Task: estimate the DFT (LDA) result for Ni4MnCu3 in I4/mmm (remark: another spin order may be lower).
Answer: magnetic moment per formula unit 4.45 μB

Task: estimate the DFT-PBE result for fct iron platinum.
Answer: magnetic moment per formula unit 3.20 μB

Q: What does DFT-r2SCAN give for Cu2GeTeSe2 in Imm2?
A: The magnetic moment per formula unit is 0.00 μB.

Task: estimate the DFT-PBEsol result for BaZn2O3 in Immm.
Answer: magnetic moment per formula unit 0.00 μB

Task: estimate the r2SCAN+U result for Cu3CdMnAsO6 in C2.
Answer: magnetic moment per formula unit 0.00 μB

Task: estimate the r2SCAN+rVV10 result for thorium monotelluride (ThTe) in I41md.
Answer: magnetic moment per formula unit 0.00 μB

Q: What does DFT-r2SCAN give for W5Mn in Cmmm?
A: The magnetic moment per formula unit is 2.09 μB.

Task: estimate the vdW-DF2 result for MgInFeCl6 in P312 (remark: another spin order may be lower).
Answer: magnetic moment per formula unit 4.08 μB